DFT results

formula; space group; functional; volume [Å³/atom]
Bi3Mg4K2Cs2Sb; #107; PET-OMat-S (machine-learned potential); 37.5